Simulation summary

## Th4BS3 in Cmmm
DFT (r2SCAN) results
cell volume V: 375.0 Å³
number of formula units Z: 2

## beta-BiI
DFT (LDA) results
cell volume V (16 atoms): 613.7 Å³

## CaO in P6<sub>3</sub>/mmc
PET-OMat-S (machine-learned potential) results
cell volume V (4 atoms): 56.42 Å³

## matlockite (PbFCl) in P4/nmm
DFT-PBEsol results
cell volume V: 118.5 Å³
number of atoms in the cell: 6

## Zr<sub>2</sub>MoGe<sub>6</sub> in C222
PET-OMat-S (machine-learned potential) results
cell volume V (Z = 2): 311.4 Å³

## VSbO<sub>3</sub> in Pnma
r2SCAN+U results
cell volume V: 236.0 Å³
number of atoms in the cell: 20

## GaLu<sub>3</sub>O<sub>6</sub> in R3
DFT-PBEsol results
cell volume V (hexagonal axes): 373.6 Å³
number of formula units Z: 3

## MnIr<sub>4</sub>CuGa<sub>2</sub> in P4/mmm
DFT (r2SCAN) results
cell volume V: 108.7 Å³
number of formula units Z: 1

## WRu5Si4 in P4/mmm
AM05 results
cell volume V (10 atoms): 126.5 Å³
volume per atom: 12.65 Å³

## Y2Ag3 in Fdd2
DFT (r2SCAN) results
cell volume V: 917.2 Å³
number of atoms in the cell: 40

## Mo<sub>4</sub>Ag in I4/m
EAM (force field) results
cell volume V (Z = 2): 161.7 Å³

## FeRh<sub>4</sub> in I4/m
DFT (r2SCAN) results
cell volume V (10 atoms): 135.2 Å³

## K<sub>4</sub>Li<sub>4</sub>Te<sub>3</sub>Se in Pm
DFT-PBEsol results
cell volume V: 321.9 Å³
number of atoms in the cell: 12

## ScNbSe<sub>4</sub> in P1
r2SCAN+rVV10 results
cell volume V (Z = 12): 1753 Å³

## Ni<sub>3</sub>PtGe<sub>2</sub> in P4mm
DFT (r2SCAN) results
cell volume V: 77.64 Å³
number of atoms in the cell: 6

## PdNi<sub>3</sub>Ge<sub>2</sub>Si<sub>2</sub> in Pm
DFT-PBE results
cell volume V: 110.6 Å³
number of atoms in the cell: 8
volume per atom: 13.83 Å³